With BEEF-vdW, on RPBE's structures, we obtain for the (100) surface of Zr5Ge2As2 (Cmce) an adsorption energy of H by BEEF-vdW of -0.70 eV.